First-principles data

Q: What does DFT-HSE06 give for Ca2In2O5 [Pnma]?
A: The calculated least direct gap is 2.68 eV and the calculated band gap with spin-orbit coupling is 2.68 eV.

Task: estimate the r²SCAN+rVV10 result for C22H17N [#5].
Answer: calculated least direct gap 2.96 eV

Q: What does GW (G0W0 from r²SCAN) give for orthorhombic perovskite GaO3Pr (remark: 4f levels left out)?
A: The calculated least direct gap is 6.08 eV, the quasiparticle weight at valence top is 0.78 and the quasiparticle weight at conduction bottom is 0.84.

Q: What does r²SCAN+rVV10 give for F3Pt [#2]?
A: The calculated least direct gap is 1.24 eV.

Task: estimate the DFT-HSE06 result for La2O11Te4 [#15].
Answer: calculated least direct gap 4.87 eV

Q: What does DFT-HSE06 give for beta-O9P2Zr2?
A: The calculated least direct gap is 6.16 eV and the calculated band gap with spin-orbit coupling is 6.02 eV.

Q: What does DFT-HSE06 give for F2O4PPa [#59]?
A: The calculated least direct gap is 5.21 eV, the calculated band gap with spin-orbit coupling is 5.11 eV and the calculated least direct gap with spin-orbit coupling is 5.11 eV.

Task: estimate the DFT-HSE06 result for Br12NiSc7 [#148].
Answer: calculated least direct gap 1.09 eV